r²SCAN run on NbO2 (space group I41/a) finished: frequency of the strongest IR mode = 566 cm-1, IR intensity of the most intense mode = 2062 km/mol, total IR intensity = 4436 km/mol, highest LO frequency of the IR-active modes = 738 cm-1
r²SCAN run on W4Ru2CoCu (space group Amm2), uniaxial [001] strain of +1% finished: d_max from Ru to its first coordination shell = 2.756 Å, average lateral strain = -0.304 %